Compound  Symmetry  Functional  Volume of the conventional unit cell (12 atoms) [Å³]
CoAsP  P2₁/c, no. 14  DFT (r2SCAN)  169.4